r2SCAN+D4 predicts that gamma-molybdenum ditelluride has a net moment of 0.00 μB/atom.

r2SCAN+rVV10 predicts that Be(SeCN)2 [Fdd2] has a net moment of 0.00 μB/atom.